Calculated properties

| formula | symmetry | method | result |
|---|---|---|---|
| Zr3HfMg2N6 | P63/mmc | r2SCAN | width of the photon-energy range with indefinite permittivity 0.03 eV; chroma 40; CIE L* 73; a* 0.00; b* (yellowness/blueness) 40; planar-surface αs 60 % |
| Nb4ZnMgLiN7 | R3m | r2SCAN | width of the photon-energy range with indefinite permittivity 0.20 eV; chroma 12; CIE L* 66; a* -10; b* (yellowness/blueness) 5; lowest plasma energy ħω_p over all polarisations 0.36 eV |
| NiYGeSi | Cmcm | r2SCAN | width of the photon-energy range with indefinite permittivity 0.00 eV; chroma 2; CIE L* 76; a* 0.00; b* (yellowness/blueness) 2; lowest plasma energy ħω_p over all polarisations 3.98 eV |
| Tl6Se3I | P21/m | r2SCAN+rVV10 | width of the photon-energy range with indefinite permittivity 0.18 eV; chroma 3; CIE L* 65; a* 0.00; b* (yellowness/blueness) -3; lowest plasma energy ħω_p over all polarisations 0.97 eV |